Calculations on P21/m V2O5(001) on P-3m1 MgCl2(0001) with r²SCAN+rVV10 with HSE06 band edges yield a valence band step from the substrate to the film of -0.852 eV and a conduction band step from the substrate to the film of -5.02 eV.
With r²SCAN+rVV10, we obtain for Ca₄BiNSe (Cmcm, orthorhombic) an elastic modulus c44 of 27.5 GPa, an elastic modulus c55 of 49.1 GPa and an elastic modulus c66 of 26.2 GPa.